[r2SCAN+rVV10] Cs3RbCd2Cl8 [P-3m1]: volume of the unit cell = 506.2 Å³, number of formula units Z = 1
[DFT-r2SCAN] K5Na3Nb5W3O24 [P1]: volume of the unit cell (Z = 1) = 493.6 Å³
[DFT (LDA)] Ir2FeHf [#123]: volume of the unit cell (4 atoms) = 56.68 Å³
[DFT-r2SCAN] TaVGe4 [#12]: volume of the unit cell = 183.9 Å³, number of atoms in the cell = 12